Simulation summary

Compound	Symmetry	Case	Functional	Remark	Result
magnesium zinc oxide Mg$_{3}$Zn$_{2}$O$_{5}$	C2/m, No. 12	-	r²SCAN	-	crystallographic density D$_{x}$ 4.46 g/cm³; decomposition energy ΔE$_{d}$ (compound minus competing phases) 58 meV atom⁻¹; energy of cohesion 4.61 eV/atom
thallium scandium tungsten oxide TlScW$_{2}$O$_{8}$	C2/c, No. 15	-	r²SCAN	-	ΔH$_{f}$ -2.5 eV/atom
Ta$_{6}$MnAl intermetallic	Pm$\bar{3}$, No. 200	-	r²SCAN	-	Fermi-level density of states 0.71 per eV per atom
WRh$_{4}$Pt$_{4}$ intermetallic	I4/mmm, No. 139	-	r²SCAN	-	bare intraband plasma frequency ħω_p 5.66 eV; minimum Drude plasma frequency over polarization directions 5.54 eV; −ε′/ε″ (633 nm) 0.35; α$_{s}$ (opaque sample) 26 %; VLT (10 nm film) 9 %; hyperbolic spectral bandwidth Δ(ħω) 0.00 eV
InGaBAlSb$_{4}$	Pm, No. 6	-	r²SCAN	-	crystallographic density D$_{x}$ 5.321 g/cm³; mean nearest-neighbour (NN) spacing 2.509 angstrom; unit cell dimension a 7.404 angstrom; lattice constant b 4.248 angstrom; c 7.482 angstrom; angle β between the conventional lattice vectors a and c 109.9 degrees
Tl2Dy2NpS6	C2/m	-	r2SCAN+rVV10	4f levels left out	calculated bandgap 1.4 eV
Ca$_{17}$CuMo$_{6}$O$_{35}$F	P1, No. 1	-	HSE06	-	calculated electronic band gap E$_{g}$ with SOC included 2.00 eV
Ti$_{2}$IrPd$_{5}$ intermetallic	Pbam, No. 55	-	r²SCAN	-	reflectivity for light of wavelength 450 nm 63 %; reflectivity for light of wavelength 550 nm 65 %; reflectivity for light of wavelength 633 nm 65 %; reflectivity for light of wavelength 650 nm 65 %
HfZrSnS$_{2}$Te$_{3}$Se	Cm, No. 8	-	TM	doubtful: it includes the strain energy of another functional's geometry	ΔE$_{mix}$ vs. P1 HfZr$_{2}$S$_{2}$Te$_{3}$Se and P1 HfSn$_{2}$S$_{2}$Te$_{3}$Se -10.24 meV atom⁻¹
sodium potassium telluride NaKTe	F$\bar{4}$3m, No. 216	-	HSE06	-	calculated direct gap E$_{g}$,dir 2.823 eV
gadolinium zirconium oxide Gd$_{4}$Zr$_{3}$O$_{12}$	P1, No. 1	-	r²SCAN	-	upper bound on the polarization switching barrier 85.5 meV atom⁻¹; upper bound on the polar well depth 85.5 meV atom⁻¹; upper bound on the ideal switching field 41.8 MV/cm; excess energy of the non-polar reference phase over the polar crystal 85.5 meV atom⁻¹
NaCa3SbO6	R-3c	-	r2SCAN shifted to the HSE06 gap	-	index of refraction at 589 nm for light polarized perpendicular to the c-axis 1.84; refractive index n$_{c}$ at 589 nm 1.82
lithium promethium telluride LiPmTe$_{2}$	R$\bar{3}$m, No. 166	-	r2SCAN+rVV10 shifted to the HSE06 gap	4f levels left out	calculated excess of the optical onset over the energy gap 1.31 eV; energy at which direct absorption first reaches 10 per micrometre 2.71 eV; coefficient of direct absorption for 589 nm light 0.00 per μm; photovoltaic efficiency limit of a 0.5 μm film from direct optical transitions 4.1 %
barium yttrium palladium oxide Ba$_{2}$YPdO$_{6}$	Fm$\bar{3}$m, No. 225	-	r²SCAN	-	Curie point T$_{c}$ 170 K; magnetic ordering temperature in the mean-field approximation 213 K; θ$_{CW}$ 213 K; spin wave (SW) bandwidth W$_{SW}$ 146 meV
Fm-3m LiH(100) on I4/mmm K2MgH4(001)	-	-	r2SCAN+rVV10	-	interface separation energy 0.313 J m⁻²; shortest nearest-neighbor distance across the interface 2.09 angstrom; interfacial dipole energy 1.40 eV
Mg$_{2}$SnGeP$_{4}$	I$\bar{4}$, No. 82	-	r2SCAN shifted to the HSE06 gap	-	calculated excess of the optical onset over the energy gap 0.22 eV; energy at which direct absorption first reaches 10 per micrometre 2.85 eV; coefficient of direct absorption for 589 nm light 0.00 per μm; photovoltaic efficiency limit of a 0.5 μm film from direct optical transitions 12.1 %
InAl$_{4}$N$_{2}$P$_{3}$(11$\bar{2}$0)	R3m, No. 160	thickness t = 5.5 Å	r²SCAN	-	calculated direct gap E$_{g}$,dir 1.074 eV
C9H9ClCuN5	P-1	(011) surface, ending in H over half a plane of H and C, from the bulk band edges	HSE06	-	surface ionization potential 6.4 eV
SrZr2F11	Ibam	-	r²SCAN	-	plasma frequency 0.50 eV; rms electron group velocity at E$_{F}$ 0.43 ×10⁵ m/s; ρλ 93.0 ×10⁻¹⁶ Ω m²; lowest Drude plasma frequency 0.32 eV; maximum Drude plasma frequency 0.69 eV; product of resistivity and electron mean free path along the most favourable axis 54.9 ×10⁻¹⁶ Ω m²
calcium manganese fluoride CaMnF$_{5}$	C2/c, No. 15	-	r2SCAN+U	-	magnetic ordering temperature in the mean-field approximation 84 K; θ$_{CW}$ -82 K; spin wave (SW) bandwidth W$_{SW}$ 11 meV; highest magnon speed 6.4 km/s; velocity of the slowest spin waves 0.35 km/s
SrAu$_{2}$Al$_{2}$ intermetallic	P4/nmm, No. 129	-	r²SCAN	-	rms Fermi velocity √⟨v_F²⟩ 0.69 ×10⁶ m/s; ω$_{log}$ 9.4 meV; Allen–Dynes root-mean-square phonon frequency ω$_{2}$ 16 meV; Eliashberg function moment 2∫ω α²F(ω) dω 140 meV²; phonon energy at which the cumulative electron-phonon coupling λ(ω) reaches half its total 8.0 meV; maximum phonon energy 34 meV
Ba$_{4}$ZrTaRu$_{2}$O$_{12}$	R$\bar{3}$m, No. 166	biaxial ε$_{∥}$ = +0.5%, (0001) plane	r²SCAN	-	average DOS within approximately ±0.4 eV of the Fermi level 0.224 states/eV per atom; electron spin polarization in an energy window around E$_{F}$ -99.18 %; maximum spin magnetic moment on a single atom 0.952 Bohr magnetons; strain energy E$_{s}$ 0.529 meV atom⁻¹; average in-plane stress (tensile positive) 1.159 GPa
lanthanum cobalt antimonide LaCo$_{2}$Sb$_{2}$	P4/nmm, No. 129	-	r²SCAN	-	lanthanum site moment -0.03 Bohr magnetons
sodium calcium iron chloride Na$_{2}$CaFeCl$_{6}$	P1, No. 1	-	r2SCAN+U	-	E_above_hull 25 meV atom⁻¹; crystallographic density D$_{x}$ 2.44 g/cm³
copper zirconium titanium oxide CuZrTiO$_{5}$	P2$_{1}$2$_{1}$2$_{1}$, No. 19	-	r²SCAN	-	electron effective mass m* 6.90 m_0
Sc$_{2}$FePt intermetallic	P4/mmm, No. 123	-	r²SCAN	-	ε$_{2}$ at 3 eV excluding the intraband (Drude) term 9.2; ε$_{2}$ at 5 eV excluding the intraband (Drude) term 10
Li6PbZnGa4F24	P312	-	HSE06	-	calculated E$_{g}$ (direct) 5.57 eV; calculated electronic band gap E$_{g}$ with SOC included 5.57 eV
Er2MgSe4	Fd-3m	Br on Se's site, in the growth that favours it most	r2SCAN+rVV10 with HSE06 band edges	-	defect formation energy E^f for a mid-gap Fermi level -0.47 eV
Sr2Pt9Al16	Immm	-	r²SCAN	-	mean atoms-in-molecules (AIM) charge on Sr 1.37 e; mean atoms-in-molecules (AIM) charge on Pt -3.64 e; mean atoms-in-molecules (AIM) charge on Al 1.87 e
Na5HCl4	I4/mmm	-	r²SCAN	-	calculated direct gap E$_{g}$,dir 5.107 eV
Mg4PtSn	C2/c	-	r²SCAN	-	Fermi-level DOS projected onto Pt 5d orbitals (per eV per Pt atom) 0.11; Fermi-level DOS projected onto Sn 5s orbitals (per eV per Sn atom) 0.042; Fermi-level DOS projected onto Sn 5p orbitals (per eV per Sn atom) 0.46
LaBi$_{2}$O$_{4}$Br	P4/mmm, No. 123	-	r2SCAN+D3(BJ)-ATM	-	lowest zone-center optical phonon frequency (negative if imaginary) 54.30 cm⁻¹; orientationally averaged electronic relative permittivity ε$_{r}$,∞ 5.505; orientationally averaged refractive index in the long-wavelength limit 2.346; Δn (n$_{e}$ − n$_{o}$) -0.208